First-principles data

NbVB2 (P2_1/m), P21/m-ordered, unlike-pair fraction 60% | MS-PBEl (remark: doubtful: it includes the strain energy of another functional's geometry) | ΔE relative to the Amm2 configuration 21.06 meV atom⁻¹